When TiCuAuAl in F$\bar{4}$3m, No. 216 is calculated with r²SCAN, the compression modulus is 153 GPa.
When CaPt$_5$Si$_2$ in Immm, No. 71 is calculated with r²SCAN (remark: metallic, and in good metals electrons carry most of the heat), the K/μ is 2.38, the longitudinal acoustic velocity is 4.52 km/s, the transverse elastic wave velocity v$_t$ is 2.34 km/s, the average speed of sound is 2.62 km/s, the characteristic Debye temperature Θ is 306 K and the minimum phonon thermal conductivity is 0.79 W m-1 K-1.
When ZnInVCl$_6$ in C2, No. 5 is calculated with r²SCAN+U+rVV10, the energy above the ground-state hull is 106 meV/atom and the ρ$_{calc}$ is 3.17 g/cm^3.
When GaScIn$_2$N$_4$ in I4/mmm, No. 139 (P = 8 GPa) is calculated with GGA-PBEsol, the minimum optical phonon frequency ω$_{min}$ at the Γ point (imaginary modes negative) is -84.37 cm⁻¹.
When Y3RuO7 in C2221 is calculated with MS0 (remark: not the ground state), the maximum local spin moment is 2.085 μ_B.
When TiNiC in P$\bar{6}$2m, No. 189 is calculated with r²SCAN, the absorptive part of the interband relative permittivity at 3 eV is 21 and the absorptive part of the interband relative permittivity at 5 eV is 10.
When CsTiSnCl$_6$ in C2, No. 5 is calculated with HSE06, the calculated smallest direct gap is 2.80 eV and the calculated band gap in the presence of spin-orbit coupling is 2.75 eV.
When Sr$_4$Se$_3$S in R$\bar{3}$m, No. 166 is calculated with r²SCAN+rVV10, the energy above the ground-state hull is 4 meV/atom, the crystal binding energy relative to isolated atoms is 4.78 eV atom⁻¹ and the ρ$_{calc}$ is 4.35 g/cm^3.
We ran r²SCAN shifted to the HSE06 gap + SOC on CaPb$_4$Te$_5$ in I4/mmm, No. 139 and found that its calculated onset energy in excess of the band gap E$_g$ is 0.02 eV, its energy at which direct absorption first reaches 10 per micrometre is 1.02 eV, its direct optical absorption coefficient α at λ = 589 nm is 82 per μm and its maximum theoretical PV efficiency for a 0.5-micrometer-thick absorber (direct absorption only) is 13.5 %.
We ran r²SCAN on ZrCoIrSn in F-43m and found that its m(Co) is 1.74 μ_B and its m(Ir) is 0.27 μ_B.
We ran r²SCAN on BaSc$_2$S$_4$ in Cmcm, No. 63 (remark: without LO-TO splitting) and found that its highest optical phonon frequency at Γ is 366 cm⁻¹.
We ran r²SCAN on the (001) NaSrYWO$_6$ surface in P2$_1$, No. 4 and found that its surface energy per unit area is 0.99 J/m2.